DFT results

formula; space group; functional; remark; result
Sc2In; P63/mmc; r2SCAN; without LO-TO splitting; maximum zone-center phonon frequency (no LO-TO splitting) 232 cm^-1
YAlSe3; Pm; r2SCAN+rVV10 and r2SCAN; -; "elastic constant C44 19.6 GPa; elastic constant C55 13.4 GPa; elastic constant C66 12.2 GPa; elastic constant C15 4.2 GPa; elastic constant C25 -0.1 GPa; elastic constant C35 4.4 GPa"